Calculated properties

Ge4Se3Te (space group Pm) by vdW-DF-cx -> volume of the conventional unit cell 198.3 Å³, number of atoms in the cell 8
Y4Ru3Pd (space group P4/mmm) by r2SCAN -> volume of the conventional unit cell 159.1 Å³, number of atoms in the cell 8